DFT results

Ag3BaGe (I4mm)
functional: DFT (r2SCAN)
cell volume (Z = 2): 239.1 Å³
volume per atom: 23.91 Å³

CaGeP2 (I-42d)
functional: DFT (r2SCAN)
cell volume (16 atoms): 369.0 Å³

Pb2Rh3Ba (P6/mmm)
functional: r2SCAN+SOC
cell volume: 133.1 Å³
number of formula units Z: 1

hexagonal AlYO3 (P6_3/mmc)
functional: PET-MAD-S 1.6 (machine-learned potential)
cell volume: 117.6 Å³
number of atoms in the cell: 10

RuTiBa4O8 (Cmmm)
functional: DFT (r2SCAN)
cell volume: 431.7 Å³
number of formula units Z: 2
volume per atom: 15.42 Å³

PbSi4C5 (R3m)
functional: GFN1-xTB (tight binding)
cell volume (hexagonal axes): 370.1 Å³
number of atoms in the cell: 30
volume per atom: 12.34 Å³

RuIr3 (Pm-3m)
functional: DFT (PBEsol)
cell volume (Z = 1): 55.41 Å³

V2ZnCaO7 (C2)
functional: PET-OMAD-S (machine-learned potential)
cell volume (22 atoms): 287.7 Å³

BeMgSiO4 (Pnma)
functional: DFT (r2SCAN)
cell volume (Z = 4): 237.4 Å³

VHf3O8 (P-4m2)
functional: DFT (PBEsol)
cell volume: 125.8 Å³
number of formula units Z: 1

SiSn (Cc)
functional: GFN1-xTB (tight binding)
cell volume: 619.2 Å³
number of formula units Z: 12
volume per atom: 25.80 Å³

HfInAgS3 (Cmcm)
functional: PET-OMat-S (machine-learned potential)
cell volume: 572.6 Å³
number of formula units Z: 4

Rh5Ca (P6/mmm)
functional: BEEF-vdW
cell volume: 105.0 Å³
number of atoms in the cell: 6

MoTiSe4 (P-6m2)
functional: rev-vdW-DF2
cell volume (6 atoms): 126.7 Å³
volume per atom: 21.12 Å³

Ga2Au2CaSr (P-3m1)
functional: HSE12s+SOC
cell volume: 141.0 Å³
number of formula units Z: 1

TiHfCN (P4/mmm)
functional: SevenNet-0 (machine-learned potential)
cell volume (Z = 1): 44.39 Å³